DFT results

1. trigonal BaGaSnH [P3m1], substitutional K impurity at the Ba site (K_Ba): r²SCAN with HSE06 band edges acceptor ionization energy (0/1-) 0.01 eV, E_CBM - E(0/1-) 0.81 eV
2. monoclinic ordered BeGeAs1.5P0.5 [C2], substitutional Sb impurity at the Ge site (Sb_Ge): DD-RSH-CAM E(1+/0) - E_VBM 1.30 eV, donor ionization energy (1+/0) 0.04 eV
3. Hf2N2S [Immm], Dy on Hf's site: r²SCAN with HSE06 band edges (remark: 4f levels left out) acceptor ionization energy (0/1-) 0.01 eV, E_CBM - E(0/1-) 3.19 eV
4. scheelite-type SrZnF4, H interstitial defect (H_i): r²SCAN with HSE06 band edges E(1+/1-) - E_VBM 5.29 eV, E_CBM - E(1+/1-) 2.31 eV